Ba3Si2As4 (C2/c) by r2SCAN+rVV10 => conventional cell volume (36 atoms) 1025 Å³
In5P4Sb (I-4m2) by GGA-PBEsol => cell volume (20 atoms) 541.7 Å³
AuCd-type MoPt by HSE => cell volume V (Z = 2) 59.58 Å³
LaIn2Ge (P4/mmm) by r²SCAN => volume of the unit cell 101.3 Å³, number of formula units Z 1
TiSnO4 (I41md) by PET-MAD-S 1.6 (machine-learned potential) => unit cell volume 270.5 Å³, number of formula units Z 4
Ta8CoTe (Pmmn) by r2SCAN+rVV10 => cell volume V (Z = 2) 368.8 Å³
Co2Pt3Si10 (I4/mmm) by GGA-PBEsol => unit cell volume 432.9 Å³, number of atoms in the cell 30, volume per atom 14.43 Å³
CuAgP (F-43m) by PET-MAD-S 1.6 (machine-learned potential) => volume of the unit cell (12 atoms) 192.0 Å³
Ta3NbC4 (Fmm2) by r²SCAN => cell volume 368.7 Å³, number of formula units Z 4
NbMoO4 (Cmmm) by r²SCAN => unit cell volume 141.0 Å³, number of atoms in the cell 12, volume per atom 11.75 Å³
K2PdC2 (P-3m1) by MACE-MPA-0 (machine-learned potential) => volume of the conventional unit cell 121.6 Å³, number of atoms in the cell 5
β′-ZnAu by PET-OMat-S (machine-learned potential) => cell volume 32.33 Å³, number of formula units Z 1
Ti2TaGe2 (P4/mbm) by r²SCAN => unit cell volume (10 atoms) 160.1 Å³
anti-CdI2-type Ti2O by GGA-PBEsol => unit cell volume (Z = 1) 35.72 Å³
ScTaN2 (P63/mmc) by r²SCAN => cell volume (Z = 2) 85.76 Å³
2H-VSe2 (P63/mmc) by LDA => volume of the conventional unit cell 111.0 Å³, number of formula units Z 2
Cs2HgSn3S8 (P212121) by vdW-DF-cx => unit cell volume 1666 Å³, number of formula units Z 4
Li3GdP2 (P-3m1) by r²SCAN => volume of the conventional unit cell 98.34 Å³, number of formula units Z 1
Cs5RbCl6 (P2/m) by GGA-PBE => unit cell volume (Z = 1) 433.7 Å³
SbTeI (C2/m) by r2SCAN+D4 => cell volume (12 atoms) 435.4 Å³
HfZrNb2O8 (C222) by MACE-MPA-0 (machine-learned potential) => unit cell volume 333.2 Å³, number of formula units Z 2
TiAl3Co2Cu4 (Amm2) by MACE-MPA-0 (machine-learned potential) => unit cell volume (Z = 2) 250.6 Å³
CuIn2AlO5 (P3m1) by BEEF-vdW => unit cell volume 117.3 Å³, number of formula units Z 1
NbCrN (P4/nmm) by r²SCAN => volume of the conventional unit cell (6 atoms) 66.61 Å³, volume per atom 11.10 Å³